orthorhombic LiCa7Ge3H3 [Pnma, #62] by r2SCAN + SOC -> valence spin splitting 0.00 meV, valence spin splitting coefficient α 0.00 eV Å, conduction spin splitting 0.00 meV, conduction spin splitting coefficient α 0.00 eV Å
orthorhombic silver tantalum fluoride Ag3TaF8 [C222, #21] by r2SCAN + SOC -> valence spin splitting 15 meV, conduction spin splitting 0.00 meV
monoclinic SrN2I2 [C2/m, #12] by r2SCAN + SOC -> valence spin splitting 0.00 meV, valence spin splitting coefficient α 0.00 eV Å, conduction spin splitting 0.00 meV, conduction spin splitting coefficient α 0.00 eV Å
monoclinic SbNH3F6 [C2/c, #15] by r2SCAN + SOC -> valence spin splitting 0.00 meV, valence spin splitting coefficient α 0.00 eV Å, conduction spin splitting 0.00 meV, conduction spin splitting coefficient α 0.00 eV Å
trigonal BiGeSbO6 [P312, #149] by r2SCAN + SOC -> valence spin splitting 0.00 meV, conduction spin splitting 6 meV, conduction spin splitting coefficient α 0.21 eV Å
monoclinic Rb2TlGe2Cl7 [C2/m, #12] by r2SCAN + SOC -> valence spin splitting 0.00 meV, valence spin splitting coefficient α 0.00 eV Å, conduction spin splitting 0.00 meV, conduction spin splitting coefficient α 0.00 eV Å
triclinic vanadia (V2O5) [P1, #1] by r2SCAN + SOC -> valence spin splitting 0.00 meV, conduction spin splitting 0.00 meV
C6H8AgBrN2 [P21/c] by r2SCAN + SOC -> valence spin splitting 0.00 meV, valence spin splitting coefficient α 0.00 eV Å, conduction spin splitting 0.00 meV, conduction spin splitting coefficient α 0.00 eV Å